Simulation summary

Au1 Cr2 Pt1 in P4/mmm was studied in DFT (PBE), where its magnetic moment per formula unit equals 0.00 μB. Ca2 Ni9 O13 in C2/m was studied in DFT (r2SCAN), where its magnetic moment per formula unit equals 14.02 μB. Within DFT (r2SCAN), Ba2 Co3 O8 in R-3m is found to have a magnetic moment per formula unit of 0.00 μB. Within r2SCAN+rVV10, triclinic Ag2Mo2O7 is found to have a magnetic moment per formula unit of 0.00 μB. Within hybrid DFT (HSE06), Al3 Co3 Cu1 in Cm (remark: another spin order may be lower) is found to have a magnetic moment per formula unit of 5.22 μB. Within r2SCAN+rVV10, Ag2 K2 Pd1 Te3 in P4/nmm is found to have a magnetic moment per formula unit of 0.00 μB. Within r2SCAN+rVV10, Pa1 Se4 Tl4 in C2/m is found to have a magnetic moment per formula unit of 0.00 μB. Hf1 Rh1 in Pm-3m was studied in DFT (PBEsol), where its magnetic moment per formula unit equals 0.00 μB. Cu1 Fe2 Pd3 in P4/mmm was studied in DFT (r2SCAN), where its magnetic moment per formula unit equals 7.23 μB. Within DFT (r2SCAN), Au1 Cu6 Rh1 in Immm is found to have a magnetic moment per formula unit of 0.00 μB. Mo1 Te8 Ti2 Zr1 in P2/m was studied in rVV10 (remark: another spin order may be lower), where its magnetic moment per formula unit equals 1.24 μB. ZnThSnBr8 in I-4 was studied in DFT (r2SCAN), where its magnetic moment per formula unit equals 0.00 μB. Within r2SCAN+rVV10, Ac2 Bi9 Sr1 in P4/mmm is found to have a magnetic moment per formula unit of 0.00 μB. Within DFT (r2SCAN), Bi1 P31 Si8 Sn8 Zn16 in P1 is found to have a magnetic moment per formula unit of 0.00 μB. Within DFT (r2SCAN), Ba1 Cu1 Na1 in P-3m1 is found to have a magnetic moment per formula unit of 0.00 μB. Within WC, Fe3Ni in Cmmm is found to have a magnetic moment per formula unit of 7.51 μB. Within PBEsol+U, calcite-type MnCO3 is found to have a magnetic moment per formula unit of 0.00 μB. Within DFT (r2SCAN), Ge1 Tc1 Zr1 in P4/nmm is found to have a magnetic moment per formula unit of 0.98 μB. Within DFT (r2SCAN), LiMgPdSn-type VFeCoAl is found to have a magnetic moment per formula unit of 0.00 μB. Within DFT (r2SCAN), Pt2O3F2 in C2/m (remark: the magnetic order is undecided) is found to have a magnetic moment per formula unit of 0.38 μB. O56 Ta1 V15 Zr8 in R3 was studied in DFT (r2SCAN), where its magnetic moment per formula unit equals 0.00 μB. Within DFT (r2SCAN), Nb2 O5 Ta1 in P-1 is found to have a magnetic moment per formula unit of 0.00 μB. Within r2SCAN+U, Cd1 F6 Fe1 Li1 in P-31c is found to have a magnetic moment per formula unit of 0.00 μB. Si3O4F4 in I-42d was studied in DFT (r2SCAN), where its magnetic moment per formula unit equals 0.00 μB. Mg7 Ni1 O8 in P4/mmm was studied in r2SCAN+U, where its magnetic moment per formula unit equals 0.00 μB. Mn3FeIr12 in Im-3m was studied in DFT (r2SCAN) (remark: another spin order may be lower), where its magnetic moment per formula unit equals 10.36 μB. Within DFT (PBEsol), Mn1 O3 Zn1 in R-3 is found to have a magnetic moment per formula unit of 0.00 μB. Within DFT (r2SCAN), Ag2 O2 Pd1 in Immm is found to have a magnetic moment per formula unit of 0.00 μB. Co1 Pt1 in Pmma was studied in r2SCAN-L, where its magnetic moment per formula unit equals 2.41 μB. Within DFT (r2SCAN), Mg4Si6O6N6Te in P-43m is found to have a magnetic moment per formula unit of 0.00 μB. Within DFT (PBEsol), Co1 Pd1 in R-3m is found to have a magnetic moment per formula unit of 2.12 μB. Within DFT (r2SCAN), Hf1 O6 Ti5 in P-62m is found to have a magnetic moment per formula unit of 0.00 μB.